Simulation summary

Pt3Rh intermetallic [Pm-3m, No. 221] by PBEsol+DMFT → electronic heat capacity coefficient γ 20.628 mJ/(mol K²)